Simulation summary

Y₂Ru₃Cu [R-3m] | LDA (remark: doubtful: it includes the strain energy of another functional's geometry) | heat of formation: -0.24 eV per atom
FrSnBr₃ [Pm-3m] | rev-vdW-DF2 (remark: doubtful: it includes the strain energy of another functional's geometry) | heat of formation: -1.44 eV per atom
CaSWO₆ [P3] | rMS-RPBEl | heat of formation: -1.86 eV per atom
ordered MgI₀.₅Cl₁.₅ [P-3m1] | r²SCAN+rVV10 | heat of formation: -1.95 eV per atom
HoCoO3 [Pnma] | r²SCAN0 | heat of formation: -2.77 eV per atom
K4BiH [Cmcm] | r²SCAN+rVV10 | heat of formation: -0.42 eV per atom
Co₂Pt₂PdNi [P4mm] | PBEsol | heat of formation: -0.04 eV per atom
Ta₂Ti₃N₅ [P-6m2] | r2SCAN | heat of formation: -1.51 eV per atom